Calculated properties

crystal, space group, case, functional, remark, result
cubic Co2FeAl, Fm-3m, "Ge_Al center, 1 in every 8 substituted", HLE17, -, net spin magnetisation per cell 41 μ_B; largest on-site spin moment 2.914 μ_B
zircon-type ZrSiO4, -, "Rh_Si center, x_Rh = 25%", DFT-r2SCAN, -, net spin magnetisation per cell 1 μ_B; largest on-site spin moment 0.506 μ_B
α-cristobalite SiO2, P41212, "C substituting for O, 3.12% C", rMS-RPBEl, -, net spin magnetisation per cell 2 μ_B; largest on-site spin moment 0.844 μ_B
rhombohedral KBiSTe, R3m, "neutral Bi_S center, 28-site supercell", r²SCAN+D4, -, net spin magnetisation per cell 1 μ_B; largest on-site spin moment 0.332 μ_B
rhombohedral Cr7Ge, R-3m, small pair separation, MS-PBEl, -, net spin magnetisation per cell 0.001 μ_B
stannite Cu2CdSnS4, -, "Mn_Cu center, 1 in every 8 substituted", DFT-r2SCAN, "doubtful: the moment doesn't fit the electron count, so bands are partly filled on this k-mesh", net spin magnetisation per cell 4.53 μ_B; largest on-site spin moment 4.271 μ_B
monoclinic BaLaF5, C2/c, "neutral V_F center (3-fold site), 28-site supercell", DFT-PBEsol, -, net spin magnetisation per cell 1 μ_B; largest on-site spin moment 0.094 μ_B
portlandite (CaH2O2), -, "neutral V_Ca center, 45-site supercell", DFT-PBEsol, -, net spin magnetisation per cell 2 μ_B; largest on-site spin moment 0.081 μ_B
hexagonal ordered InSe0.5S0.5, P63mc, "Sn_In center (site 1 of 4), 1 in every 24 substituted", r²SCAN+D3(BJ), "doubtful: the moment doesn't fit the electron count, so bands are partly filled on this k-mesh", net spin magnetisation per cell 0.875 μ_B; largest on-site spin moment 0.136 μ_B
monoclinic ordered Mg0.25Cd0.375Zn0.375S, Pm, "Cu_Mg center (site 2 of 2), 1 in every 4 substituted", DFT-PBEsol, "doubtful: the moment doesn't fit the electron count, so bands are partly filled on this k-mesh", net spin magnetisation per cell 0.557 μ_B; largest on-site spin moment 0.200 μ_B
orthorhombic Ba2InGaO5, Ima2, "Zn_Ga center, 1 in every 4 substituted", WC, "doubtful: the moment doesn't fit the electron count, so bands are partly filled on this k-mesh", net spin magnetisation per cell 0.778 μ_B; largest on-site spin moment 0.148 μ_B
monoclinic Al4NP2As, Cm, "neutral V_P center (site 2 of 2), 32-site supercell", vdW-DF2, -, net spin magnetisation per cell 0.925 μ_B; largest on-site spin moment 0.097 μ_B
trigonal Mg3Nb6O11, P-3m1, "Ti_Nb center, 1 in every 12 substituted", r²SCAN+D3(BJ), -, net spin magnetisation per cell 0.995 μ_B; largest on-site spin moment 0.222 μ_B